Computed values

Compound & Space group & lab value & Method & Remark & Result \\
\hline
TlAg7 & Fm-3m & - & r²SCAN & - & density 10.95 g/cm³; mean distance to the nearest neighbour 2.952 Å; lattice constant a 8.349 Å; mean distance from the Tl site to its 12 nearest neighbours 2.952 Å \\
Sn2Ag2Ba & I4/mmm & density 7.47 g/cm³ (ThCr2Si2 type, X-ray density, X-ray diffraction) & r²SCAN & - & density 7.25 g/cm³; energy above competing phases -13 meV/atom; cohesive energy 3.29 eV/atom; states at Fermi level 0.35 per eV per atom \\
ZrCu4Se4 & I-42m & - & r²SCAN & - & density 5.86 g/cm³; energy above competing phases 53 meV/atom; cohesive energy 4.08 eV/atom \\
GaCaSbO5 & C2/c & - & r²SCAN & elastically unstable & density 5.07 g/cm³ \\